Computed values

Q: What does r²SCAN-L give for FeNi4Cd3 (space group P4/mmm) (remark: another spin order may be lower)?
A: The magnetic moment is 3.97 μB/formula unit.